DFT results

Ag2CdSiTe2Se2 (space group Fmm2) by r²SCAN+rVV10 => bulk/shear modulus ratio 3.88, longitudinal wave velocity 3.48 km/s, sound velocity vT (shear mode) 1.53 km/s, average sound velocity 1.72 km/s, θD 169 K, amorphous limit of the lattice thermal conductivity 0.39 W m⁻¹ K⁻¹
ScHfAl4 (space group No. 216) by DFT-r2SCAN (remark: metallic, and in good metals electrons carry most of the heat) => bulk/shear modulus ratio 1.16, longitudinal wave velocity 6.77 km/s, sound velocity vT (shear mode) 4.29 km/s, average sound velocity 4.72 km/s, θD 542 K, amorphous limit of the lattice thermal conductivity 1.3 W m⁻¹ K⁻¹
ScAgAuAl (space group F-43m) by DFT-r2SCAN (remark: metallic, and in good metals electrons carry most of the heat) => bulk/shear modulus ratio 3.77, longitudinal wave velocity 4.23 km/s, sound velocity vT (shear mode) 1.87 km/s, average sound velocity 2.11 km/s, θD 242 K, amorphous limit of the lattice thermal conductivity 0.66 W m⁻¹ K⁻¹
MgAg4As2 (space group R-3m) by DFT-r2SCAN (remark: metallic, and in good metals electrons carry most of the heat) => bulk/shear modulus ratio 12.8, longitudinal wave velocity 3.30 km/s, sound velocity vT (shear mode) 0.88 km/s, average sound velocity 1.00 km/s, θD 113 K, amorphous limit of the lattice thermal conductivity 0.40 W m⁻¹ K⁻¹